DFT results

We ran r2SCAN on FrRb4F5 (C2/m) and found that its cell volume V is 474.6 Å³ and its number of formula units Z is 2.

We ran PBEsol on NiCuAl2 (Imm2) and found that its cell volume V (Z = 2) is 101.5 Å³.

When U3Au4Ga4 (C2/m) is calculated with r2SCAN, the cell volume V (22 atoms) is 459.1 Å³ and the volume per atom is 20.87 Å³.

We ran r2SCAN on β-pyrochlore CsOs2O6 and found that its cell volume V is 1048 Å³ and its number of formula units Z is 8.

We ran PBEsol on Na2MnSnS4 (I-4) and found that its cell volume V is 394.3 Å³ and its number of atoms in the cell is 16.

When W2CrReO12 (Imm2) is calculated with PBEsol, the cell volume V is 430.0 Å³ and the number of formula units Z is 2.

When SiSSe (P21/c) is calculated with r2SCAN+D3(BJ), the cell volume V is 298.9 Å³ and the number of atoms in the cell is 12.

We ran r2SCAN+rVV10 on Ag2Zn2O3(O2) (C2) and found that its cell volume V (18 atoms) is 234.5 Å³ and its volume per atom is 13.03 Å³.